Simulation summary

| formula | space group | functional | remark | result |
|---|---|---|---|---|
| rock-salt YBi | - | r2SCAN | - | cell volume 252.8 Å³; number of formula units Z 4 |
| HfSiO4 | C2/m | SevenNet-0 (machine-learned potential) | - | cell volume 294.2 Å³; number of formula units Z 4 |
| CaFe2NpO6 | P1 | r2SCAN+U | - | cell volume 127.5 Å³; number of formula units Z 1; volume per atom 12.75 Å³ |
| CsReS4 | I4_1/amd | SevenNet-0 (machine-learned potential) | - | cell volume 755.1 Å³; number of formula units Z 4; volume per atom 31.46 Å³ |
| AgCN | R3m | r2SCAN+rVV10 | - | cell volume (hexagonal axes) 150.7 Å³; number of atoms in the cell 9 |
| PtCu3 | Pm-3m | PET-MAD-S 1.6 (machine-learned potential) | - | cell volume (4 atoms) 50.05 Å³ |
| Nb6TaZn | I4/mmm | HSE06 | - | cell volume 281.6 Å³; number of atoms in the cell 16 |
| Na2PtIn | F-43m | PBE | - | cell volume (16 atoms) 326.2 Å³ |
| Fe2Co3Mn3 | R-3m | SevenNet-0 (machine-learned potential) | - | cell volume (hexagonal axes) 265.8 Å³; number of atoms in the cell 24 |
| La5NiBi2 | Pnma | r2SCAN | - | cell volume (32 atoms) 1038 Å³; volume per atom 32.43 Å³ |
| VCrSnC | P-3m1 | r2SCAN | doubtful | cell volume (8 atoms) 108.6 Å³ |
| C14H12Ag2N2O4 | C2/c | r2SCAN+rVV10 | - | cell volume 1318 Å³; number of formula units Z 4; volume per atom 9.690 Å³ |
| HfZrCN | P4/mmm | PBE | - | cell volume 49.37 Å³; number of atoms in the cell 4 |
| LiPd | P-6m2 | r2SCAN | - | cell volume (Z = 1) 27.44 Å³; volume per atom 13.72 Å³ |
| Cd4SSe3 | Cm | PBEsol | - | cell volume 437.7 Å³; number of formula units Z 2 |
| sulvanite-type Cu3TaTe4 | - | LDA | - | cell volume 193.1 Å³; number of atoms in the cell 8 |
| Hf2TiInC | P4/mmm | r2SCAN | - | cell volume 86.09 Å³; number of formula units Z 1; volume per atom 17.22 Å³ |
| NaYTe4O10 | P4_2/nbc | PBE0 | - | cell volume (64 atoms) 1092 Å³ |
| HfTa2MoC3 | Cm | PET-MAD-S 1.6 (machine-learned potential) | - | cell volume 171.8 Å³; number of formula units Z 2 |
| PbFe2(SeO3)4 | P1 | r2SCAN+U | - | cell volume (Z = 1) 273.0 Å³; volume per atom 14.37 Å³ |
| RhVS3 | P21/m | r2SCAN+rVV10 | - | cell volume (10 atoms) 168.9 Å³ |
| HfNi2As2 | P-3m1 | HSE06 | - | cell volume (5 atoms) 78.75 Å³ |
| antiperovskite MgCo3C | Pm-3m | PBEsol | - | cell volume 51.80 Å³; number of atoms in the cell 5 |
| 1T-HfS2 | P-3m1 | r2SCAN+rVV10 | - | cell volume 66.93 Å³; number of atoms in the cell 3; volume per atom 22.31 Å³ |
| AlIn2Ga3As6 | P31m | PBE+D3 | - | cell volume 306.1 Å³; number of formula units Z 1 |
| In5PSb4 | I-4 | r2SCAN | - | cell volume 661.1 Å³; number of formula units Z 2 |
| AlWCo6 | P4/mmm | PET-OMat-S (machine-learned potential) | - | cell volume 91.26 Å³; number of formula units Z 1 |
| InAl2As2Sb | Cm | MACE-MPA-0+D3(BJ) (machine-learned potential) | - | cell volume (12 atoms) 315.3 Å³ |
| Al4N2AsSb | P-42m | PET-OMAD-S (machine-learned potential) | - | cell volume 132.3 Å³; number of atoms in the cell 8 |
| Ag8TeF6 | R-3 | PBEsol | - | cell volume (hexagonal axes) 694.2 Å³; number of atoms in the cell 45 |
| defect stannite ZnGa2S4 | - | LDA | - | cell volume (Z = 2) 275.7 Å³; volume per atom 19.69 Å³ |
| HgPb2Sn2Te5 | Imm2 | PET-OMAD-S (machine-learned potential) | - | cell volume (20 atoms) 622.5 Å³; volume per atom 31.12 Å³ |